Calculations on cryolite-type sodium hexafluoroyttrate [P2_1/c, monoclinic] with DFT-PBE yield a volume of the conventional unit cell of 300.7 Å³ and a number of atoms in the cell of 20.
With DFT-r2SCAN, we obtain for perovskite terbium scandate a volume of the conventional unit cell (20 atoms) of 246.2 Å³.
Calculations on Ba4PtLi [C2/m, monoclinic] with DFT-HSE06 yield a volume of the conventional unit cell of 632.7 Å³ and a number of atoms in the cell of 12.
With DFT-r2SCAN, we obtain for thallium metaborate [P4_1, tetragonal] a volume of the conventional unit cell of 516.8 Å³, a number of atoms in the cell of 32 and a volume per atom of 16.15 Å³.
Calculations on InTe [I4/mcm] with DFT-PBE yield a volume of the conventional unit cell of 537.9 Å³ and a number of atoms in the cell of 16.
Calculations on AuGaS2 [I-42d] with rSCAN yield a volume of the conventional unit cell (16 atoms) of 342.2 Å³ and a volume per atom of 21.38 Å³.
With DFT-r2SCAN, we obtain for La5Sn2Si [Pbam, orthorhombic] a volume of the conventional unit cell (Z = 2) of 533.4 Å³.
Calculations on Pb2Zn3S2Se3 [Imm2, orthorhombic] with AM05 yield a volume of the conventional unit cell of 529.2 Å³ and a number of formula units Z of 2.